Computed values

Task: estimate the r2SCAN result for Hf2Zr2C3 (space group C2/m) (remark: metallic, and in good metals electrons carry most of the heat).
Answer: κe (Wiedemann–Franz, 300 K) 31 W/(m K), Pugh ratio (K/G) 1.34, longitudinal wave speed cL 6.27 km/s, transverse acoustic velocity 3.84 km/s, average speed of sound 4.24 km/s, θD 515 K and minimum lattice contribution to the thermal conductivity 1.3 W/(m K)

Q: What does r2SCAN give for TaSi (space group Immm) (remark: metallic, and in good metals electrons carry most of the heat)?
A: The electronic thermal conductivity at 300 K from the Wiedemann–Franz law (PBEsol) is 25 W/(m K), the Pugh ratio (K/G) is 1.68, the longitudinal wave speed cL is 5.67 km/s, the transverse acoustic velocity is 3.27 km/s, the average speed of sound is 3.63 km/s, the θD is 425 K and the minimum lattice contribution to the thermal conductivity is 1.1 W/(m K).

Task: estimate the r2SCAN result for Ti4NbN4 (space group I4/m) (remark: metallic, and in good metals electrons carry most of the heat).
Answer: κe (Wiedemann–Franz, 300 K) 19 W/(m K), Pugh ratio (K/G) 1.71, longitudinal wave speed cL 8.93 km/s, transverse acoustic velocity 5.12 km/s, average speed of sound 5.69 km/s, θD 769 K and minimum lattice contribution to the thermal conductivity 2.2 W/(m K)

Task: estimate the r2SCAN result for Pt2ZnSi2 (space group C2/m) (remark: metallic, and in good metals electrons carry most of the heat).
Answer: κe (Wiedemann–Franz, 300 K) 33 W/(m K), Pugh ratio (K/G) 2.47, longitudinal wave speed cL 4.82 km/s, transverse acoustic velocity 2.47 km/s, average speed of sound 2.77 km/s, θD 326 K and minimum lattice contribution to the thermal conductivity 0.85 W/(m K)